Simulation summary

[r2SCAN+rVV10] Ba2Ti3S8 (space group No. 12): Ba 5p orbital occupancy per atom = 6.0, occupied Ba 5p band center relative to the valence band maximum = -12.25 eV, Ti 3d orbital occupancy per atom = 2.5, S 3p orbital occupancy per atom = 4.8, occupied S 3p band center relative to the valence band maximum = -2.25 eV
[r2SCAN] Pd2SnSb (space group No. 51): Sb 5s orbital occupancy per atom = 1.7, EF-referenced center of mass of the occupied Sb 5s partial DOS = -9.74 eV, Sb 5p orbital occupancy per atom = 3.2, EF-referenced center of mass of the occupied Sb 5p partial DOS = -3.63 eV
[r2SCAN] SrCaSn (space group No. 194): Sn 5s orbital occupancy per atom = 1.7, EF-referenced center of mass of the occupied Sn 5s partial DOS = -7.06 eV, Sn 5p orbital occupancy per atom = 4.5, EF-referenced center of mass of the occupied Sn 5p partial DOS = -1.62 eV
[r2SCAN+rVV10] CeHBr (space group No. 166): Br 4p orbital occupancy per atom = 5.3, EF-referenced center of mass of the occupied Br 4p partial DOS = -5.08 eV